DFT results

- Sr<sub>2</sub>PuHfO<sub>6</sub> (C2/m, monoclinic): r²SCAN shifted to the HSE06 gap direct absorption edge (α = 1 μm⁻¹) 3.52 eV, calculated absorption threshold measured from the band-gap energy 0.03 eV, direct absorption edge (α = 10 μm⁻¹) 5.99 eV, absorption coefficient at 589 nm from direct transitions 0.00 per μm, limiting efficiency of a 0.5-micrometre-thick solar cell based on the direct absorption spectrum 1.1 %
- Y2ZrO5 (Pnma): r²SCAN shifted to the HSE06 gap direct absorption edge (α = 1 μm⁻¹) 5.41 eV, calculated absorption threshold measured from the band-gap energy 0.71 eV, direct absorption edge (α = 10 μm⁻¹) 6.17 eV, absorption coefficient at 589 nm from direct transitions 0.00 per μm, limiting efficiency of a 0.5-micrometre-thick solar cell based on the direct absorption spectrum 0.0 %
- NaLiV<sub>2</sub>O<sub>6</sub> (C2/c, monoclinic): r²SCAN shifted to the HSE06 gap direct absorption edge (α = 1 μm⁻¹) 4.79 eV, calculated absorption threshold measured from the band-gap energy 0.07 eV, direct absorption edge (α = 10 μm⁻¹) 4.88 eV, absorption coefficient at 589 nm from direct transitions 0.00 per μm, limiting efficiency of a 0.5-micrometre-thick solar cell based on the direct absorption spectrum 0.0 %
- Sr<sub>6</sub>YAl(BO<sub>3</sub>)<sub>6</sub> (R-3, rhombohedral): r²SCAN shifted to the HSE06 gap direct absorption edge (α = 1 μm⁻¹) 7.39 eV, calculated absorption threshold measured from the band-gap energy 0.57 eV, direct absorption edge (α = 10 μm⁻¹) 7.57 eV, absorption coefficient at 589 nm from direct transitions 0.00 per μm, limiting efficiency of a 0.5-micrometre-thick solar cell based on the direct absorption spectrum 0.0 %